Computed values

## RbMgAlH6 (Imma, No. 74)
HSE06 results
calculated band gap: 4.20 eV

## Sc2Ru5B2Sb (P4/mbm, No. 127)
r2SCAN results
Sc 3d PDOS at E_F (states/eV/Sc atom): 0.26
Ru 4d PDOS at E_F (states/eV/Ru atom): 0.80
B 2p PDOS at E_F (states/eV/B atom): 0.11
Sb 5s PDOS at E_F (states/eV/Sb atom): 0.009
Sb 5p PDOS at E_F (states/eV/Sb atom): 0.12

## ZrRu(110) deposited on HfSiO4(101)
r2SCAN+rVV10 results
remark: this method failed a lab check: work of separation
ideal work of separation: 1.94 J/m^2

## Na2Ca3US6 (C2/m, No. 12)
r2SCAN results
V/N: 23.0 Å³/atom

## V8MoCr2 (C2/m, No. 12)
r2SCAN results
elastic shear modulus: 42 GPa

## Zn3(PO4)2 (P21/c, No. 14)
r2SCAN results
second-order elastic constant C11: 180 GPa
second-order elastic constant C12: 84.0 GPa
second-order elastic constant C13: 35.1 GPa
second-order elastic constant C22: 137 GPa
second-order elastic constant C23: 71.8 GPa
second-order elastic constant C33: 123 GPa

## β-Ga2O3 (C2/m), Fe on Ga's site next to In on Ga's site
HSE06 results
remark: shallow levels aren't counted
highest stable q: 1 e
lower limit of the stable charge-state range: -1 e

## In2GaPAs2 (P3m1, No. 156)
HSE06 results
calculated largest E_g near the Fermi energy: 0.498 eV
calculated energy gap between occupied and unoccupied states: 0.498 eV

## Ti2GeWN6 (R3, No. 146)
r2SCAN results
calculated direct gap E_g^dir: 1.42 eV

## chalcopyrite MgSnP2
r2SCAN results
bulk modulus K: 63 GPa

## NbSi3CGe3 (Pmm2, No. 25)
PET-MAD-S 1.6 (machine-learned potential) results
enthalpy of formation: 0.22 eV/atom

## Zn3WN4 (Pmn21), Zn vacancy, site 2a at 0 0.17 0, in equilibrium with the phases into which the crystal would decompose
r2SCAN with HSE06 band edges results
remark: further charges may be stable
defect formation enthalpy with the Fermi energy at midgap: 2.89 eV

## LaIrSb2 (Cmmm)
r2SCAN+rVV10 results
imaginary part of the interband dielectric function at 3 eV: 16
imaginary part of the interband dielectric function at 5 eV: 11

## TiMoNi (I4mm, No. 107)
SevenNet-0 (machine-learned potential) results
enthalpy of formation: -0.28 eV/atom

## Bi2Se2S (Pnma, No. 62)
HSE06 results
calculated band gap: 1.54 eV

## BaY4Si5O17 (P21/m, No. 11), point defect H(i)
HSE06 results
(+/-) level relative to the valence band maximum: 4.41 eV
(+/-) level's depth below the conduction band minimum: 2.23 eV